Q: What does GGA-PBEsol give for RuNi6Ag3 in P3m1?
A: The cell volume is 127.1 Å³ and the number of atoms in the cell is 10.

Q: What does PET-OMat-S (machine-learned potential) give for Pb2Sn2Se2STe in Cm?
A: The unit cell volume (16 atoms) is 473.2 Å³.

Task: estimate the vdW-DF3-opt2 result for Mg4Te3S in P-43m.
Answer: volume of the conventional unit cell 245.2 Å³ and number of formula units Z 1

Task: estimate the GGA-PBEsol result for Ni2RhCo in Fm-3m.
Answer: unit-cell volume 183.7 Å³, number of formula units Z 4 and volume per atom 11.48 Å³

Task: estimate the r²SCAN result for MgHg3Te4 in P-43m.
Answer: unit cell volume (8 atoms) 280.7 Å³

Task: estimate the r²SCAN result for MgPd2Sn in P63/mmc.
Answer: unit-cell volume 145.5 Å³ and number of atoms in the cell 8

Q: What does r²SCAN give for In2Al3N4Sb in Cm?
A: The cell volume V (20 atoms) is 297.0 Å³.

Task: estimate the r²SCAN result for perovskite KCuF3 in I4/mcm.
Answer: cell volume V 265.4 Å³ and number of atoms in the cell 20